DFT results

With r2SCAN+rVV10, we obtain for amorphous Si75Na25 oxide (remark: a learned potential made the glass) a phonon entropy at 300 K of 1.96 k_B per atom and a zero-point energy per atom of 95.9 meV atom⁻¹.
With r2SCAN meta-GGA, we obtain for CaSc₂Ni₉ (space group R3̄m, No. 166) an energy above the convex hull of 0.0 meV atom⁻¹, a cohesive energy of the solid of 4.65 eV per atom, a density of states at the Fermi level of 0.71 per eV per atom, a γ_band of 20.2 mJ/(mol K²) and a crystallographic density Dx of 6.86 g/cm³.
With r2SCAN meta-GGA, we obtain for AgInGaSn (space group Pmm2, No. 25) an energy above the convex hull of 95 meV atom⁻¹, a cohesive energy of the solid of 2.78 eV per atom, a density of states at the Fermi level of 0.34 per eV per atom, a γ_band of 3.24 mJ/(mol K²), a crystallographic density Dx of 7.76 g/cm³ and an E_form (SOC) of 0.064 eV per atom.
Calculations on Y₂CmN₃ (space group P3̄m1, No. 164) with r2SCAN meta-GGA yield an energy above the convex hull of 11 meV atom⁻¹, a cohesive energy of the solid of 6.22 eV per atom, a density of states at the Fermi level of 0.04 per eV per atom, a γ_band of 0.10 ×10⁻⁴ k_B/K per atom, a crystallographic density Dx of 8.55 g/cm³ and a total magnetization of 7 μB per formula unit.
Calculations on Sc₂Ru₅AlSi₂ (space group P4/mbm, No. 127) with r2SCAN meta-GGA yield an energy above the convex hull of 0.0 meV atom⁻¹, a cohesive energy of the solid of 6.00 eV per atom, a density of states at the Fermi level of 0.60 per eV per atom, a γ_band of 14.2 mJ/(mol K²) and a crystallographic density Dx of 7.63 g/cm³.
Calculations on LiBaBi (space group P6₃/mmc, No. 194) with r2SCAN+rVV10 yield a molar heat capacity at constant volume at 50 K of 37.5 J/(mol K), a molar heat capacity at constant volume at 100 K of 53.7 J/(mol K), a molar heat capacity at constant volume at 200 K of 66.6 J/(mol K), a molar heat capacity at constant volume at 298 K of 70.8 J/(mol K), a molar heat capacity at constant volume at 600 K of 73.8 J/(mol K) and a molar heat capacity at constant volume at 1000 K of 74.4 J/(mol K).
With r2SCAN+rVV10, we obtain for Ca2CoIr (space group R3m) an energy above the convex hull of 79 meV atom⁻¹, a cohesive energy of the solid of 4.43 eV per atom, a density of states at the Fermi level of 0.44 per eV per atom, a γ_band of 4.20 mJ/(mol K²), a crystallographic density Dx of 5.20 g/cm³ and an E_form (SOC) of -0.164 eV per atom.
Calculations on rock-salt ScN (space group Fm-3m) with r2SCAN meta-GGA yield a molar heat capacity at constant volume at 50 K of 1.6 J/(mol K), a molar heat capacity at constant volume at 100 K of 10.2 J/(mol K), a molar heat capacity at constant volume at 200 K of 28.2 J/(mol K), a molar heat capacity at constant volume at 298 K of 37.4 J/(mol K), a molar heat capacity at constant volume at 600 K of 46.2 J/(mol K) and a molar heat capacity at constant volume at 1000 K of 48.6 J/(mol K). When it is measured, the heat capacity is 37 J/(mol K).
Calculations on Ba2MgAsP (space group Cmc21) with r2SCAN+rVV10 yield a vibrational entropy at 50 K of 26.5 J/(mol K), a vibrational entropy at 100 K of 72.5 J/(mol K), a vibrational entropy at 200 K of 142.5 J/(mol K), a vibrational entropy at 298 K of 189.0 J/(mol K), a vibrational entropy at 600 K of 274.0 J/(mol K) and a vibrational entropy at 1000 K of 337.0 J/(mol K).
With r2SCAN meta-GGA, we obtain for Sr₂Ag₃InGa₄ (space group P4̄m2, No. 115) an energy above the convex hull of 40 meV atom⁻¹, a cohesive energy of the solid of 2.95 eV per atom, a density of states at the Fermi level of 0.42 per eV per atom, a γ_band of 9.9 mJ/(mol K²) and a crystallographic density Dx of 6.63 g/cm³.
With r2SCAN meta-GGA, we obtain for Tl₃AlCr₂Se₆ (space group C2/m, No. 12) an energy above the convex hull of 36 meV atom⁻¹, a cohesive energy of the solid of 3.41 eV per atom, a density of states at the Fermi level of 0.04 per eV per atom, a γ_band of 1.2 mJ/(mol K²), a crystallographic density Dx of 7.10 g/cm³ and an E_form (SOC) of -0.711 eV per atom.
Calculations on ordered TiGe₀.₇₅Si₀.₂₅ (space group P2₁/m, No. 11) with r2SCAN meta-GGA yield an energy above the convex hull of 32 meV atom⁻¹, a cohesive energy of the solid of 5.04 eV per atom, a density of states at the Fermi level of 0.22 per eV per atom, a γ_band of 1.06 mJ/(mol K²) and a crystallographic density Dx of 5.81 g/cm³.
With PBEsol+DMFT, we obtain for WC-type ruthenium monocarbide (RuC) a Sommerfeld coefficient γ of 4.018 mJ/(mol K²).
Calculations on BiSc₂AlTe₅ (space group Pm, No. 6) with PET-MAD, harmonic, on a structure that the potential relaxed and DFT didn't yield an upper-to-lower edge frequency ratio of the lowest phonon band gap (machine-learning potential, 1 if no gap) of 1.09, a ZPE (MLIP) of 24.4 meV atom⁻¹ and a MLIP vibrational entropy S_vib at 298 K of 375.3 J/(mol K).
Calculations on Remeika phase Sm₃Co₄Sn₁₃ with r2SCAN meta-GGA (remark: 4f levels left out) yield an energy above the convex hull of 37 meV atom⁻¹, a density of states at the Fermi level of 0.36 per eV per atom, a γ_band of 16.8 mJ/(mol K²), a crystallographic density Dx of 8.54 g/cm³ and an E_form (SOC) of -0.275 eV per atom.
With r2SCAN meta-GGA, we obtain for Sr5Rh2Bi (space group I4/mcm) an energy above the convex hull of 0.0 meV atom⁻¹, a cohesive energy of the solid of 3.28 eV per atom, a density of states at the Fermi level of 0.49 per eV per atom, a γ_band of 9.20 mJ/(mol K²), a crystallographic density Dx of 5.45 g/cm³ and an E_form (SOC) of -0.502 eV per atom.